Computed values

Formula, Symmetry, Case, Functional, Remark, Result
LiSi3BO8, "P1, No. 1", -, r²SCAN, -, net moment 0.00 μB per atom
amorphous Ge6As6Sb13Se75 (at.%), -, -, r²SCAN+rVV10, a learned potential made the glass; this method failed its lab check; its conductivities tend to be low, Allen-Feldman thermal conductivity (100 K) 0.129 W/(m K); Allen-Feldman thermal conductivity (150 K) 0.135 W/(m K); Allen-Feldman thermal conductivity (200 K) 0.138 W/(m K); Allen-Feldman thermal conductivity (250 K) 0.139 W/(m K); Allen-Feldman thermal conductivity (400 K) 0.140 W/(m K); Allen-Feldman thermal conductivity (500 K) 0.141 W/(m K)
VGa2O4, "Imma, No. 74", -, r²SCAN, -, net moment 0.40 μB per atom
SrPtP2, "P2/m, No. 10", -, r²SCAN, without LO-TO splitting, top optical phonon 398 cm⁻¹
Ca2Zn3Sn6, "Cmcm, No. 63", -, r²SCAN, -, resistivity times mean free path along worst axis 50.8 ×10⁻¹⁶ Ω m²
P63mc CdSe(11-20) on Ia-3 Lu2O3(100), -, -, r²SCAN+rVV10, -, work of separation 1.13 J/m²; shortest distance across 2.08 Å; interface dipole 1.48 eV
FrGaP, "Immm, No. 71", -, r²SCAN+rVV10, -, mean Bader basin volume (Fr) 41.5 Å³; mean Bader basin volume (Ga) 22.5 Å³; mean Bader basin volume (P) 36.2 Å³
Cs3RbCd2Cl8, "P-3m1, No. 164", -, r²SCAN+rVV10, -, theoretical band gap 4.71 eV
LaSnBi2, "P4/mmm, No. 123", "neutral bismuth interstitial, 32-atom cell", HSE, -, density of states within about 0.4 eV of the Fermi level 0.427 states/eV per atom
BaCr4S7, "P21/c, No. 14", at 600 K, r²SCAN, -, lattice thermal conductivity (a) 0.73 W/(m K); lattice thermal conductivity (b) 0.77 W/(m K); lattice thermal conductivity (c) 1.1 W/(m K)
Ag7Zr6F31, R-3, -, r²SCAN, has imaginary modes, most imaginary phonon frequency -114 cm-1; highest phonon frequency 597 cm-1; highest longitudinal phonon frequency at gamma 597 cm-1
CaAu2O4, "I41/a, No. 88", -, r²SCAN, -, static permittivity 10.3